{"formula": "NiCsGe4As6Te18", "sg": "P-3m1", "xc": "r2SCAN+rVV10", "unit cell volume (30 atoms) [Å³]": 1096}
{"formula": "Zr2GeN4", "sg": "P21/m", "xc": "r2SCAN", "unit cell volume [Å³]": 356.7, "number of formula units Z": 4}